First-principles data

1. GdPaZr$_4$O$_{12}$ in C2/m: r²SCAN average volume per atom 11.7 Å3/atom
2. C$_{15}$H$_{13}$ClN$_4$O$_4$ in P$\bar{1}$: r2SCAN+rVV10 convex hull distance ΔE$_{hull}$ 461 meV per atom, cohesive energy 4.85 eV/atom, mass density 1.57 g/cm3
3. V4Pt5Au in P4/mmm: r²SCAN ΔH$_f$ -0.54 eV/atom
4. Cd2P3Cl in C2/c, at 300 K: r²SCAN lattice thermal conductivity along the a axis within a single 100 nm grain 1.3 W/m-K, intragranular κ$_{lat}$ along the b axis (grain size 100 nm) 0.98 W/m-K, phonon thermal conductivity in the c direction inside one 100 nm grain 1.6 W/m-K